First-principles data

formula  symmetry  theory  result
RaYAgS₃  C2/m  r2SCAN+rVV10 shifted to the HSE06 gap  refractive index at 589 nm (perpendicular to the bc plane) 2.53; refractive index at 589 nm (along c) 2.58; refractive index at 589 nm (along b) 2.61
BaPbP₂O₇  Pnma  r2SCAN shifted to the HSE06 gap  refractive index at 589 nm (along a) 1.74; refractive index at 589 nm (along b) 1.75; refractive index at 589 nm (along c) 1.75
SbPO₂F₆  P1̄  r2SCAN+rVV10 shifted to the HSE06 gap  refractive index at 589 nm (at 38° from c) 1.47; refractive index at 589 nm (at 55° from c) 1.48; refractive index at 589 nm (at 31° from b) 1.49
InTiSn₂Cl₈  P1̄  r2SCAN+U+rVV10 shifted to the HSE06 gap  refractive index at 589 nm (at 26° from a) 2.10; refractive index at 589 nm (at 11° from b) 2.12; refractive index at 589 nm (at 15° from c) 2.27